First-principles data

Crystal  Space group  Method  Result
NiFe  R-3m  EAM (force field)  conventional cell volume (hexagonal axes) 67.43 Å³; number of atoms in the cell 6; volume per atom 11.24 Å³
CdGeO3 (cadmium metagermanate)  C2/c  HSE06  conventional cell volume 528.0 Å³; number of formula units Z 8; volume per atom 13.20 Å³
WOF4 (tungsten(VI) oxytetrafluoride)  P-1  SCAN  conventional cell volume (24 atoms) 344.9 Å³; volume per atom 14.37 Å³
SnSi2  Fm-3m  PBEsol  conventional cell volume (Z = 4) 271.0 Å³
LuAlO3 (lutetium orthoaluminate)  R-3  HSE06  conventional cell volume (hexagonal axes, 240 atoms) 2705 Å³; volume per atom 11.27 Å³
VHfCN  I-4m2  PBEsol  conventional cell volume 166.4 Å³; number of formula units Z 4
Rb2InCuCl6  Fm-3m  PET-OMat-S (machine-learned potential)  conventional cell volume (Z = 4) 1071 Å³
W6TeI10  R32  r2SCAN+rVV10  conventional cell volume (hexagonal axes) 3553 Å³; number of atoms in the cell 102
Mo3Se4Te2  P-3m1  rVV10  conventional cell volume (9 atoms) 206.9 Å³; volume per atom 22.99 Å³
AlB3N2P2  Cm  PBE+D3(BJ)  conventional cell volume 193.1 Å³; number of formula units Z 2
BiGeTe2  R-3m  vdW-DF  conventional cell volume (hexagonal axes) 402.5 Å³; number of formula units Z 3
LaYMgO4  P21/c  r2SCAN  conventional cell volume (28 atoms) 377.2 Å³
TaTiRu2  Pmma  PET-MAD-S 1.6 (machine-learned potential)  conventional cell volume (Z = 2) 123.2 Å³
MgRuIn2  Cmcm  r2SCAN  conventional cell volume 313.7 Å³; number of atoms in the cell 16; volume per atom 19.61 Å³
LiCrS2  P-3m1  PBEsol  conventional cell volume (4 atoms) 59.48 Å³; volume per atom 14.87 Å³
Mn2Sc3In2Ti4N8  P-3m1  r2SCAN  conventional cell volume 224.2 Å³; number of formula units Z 1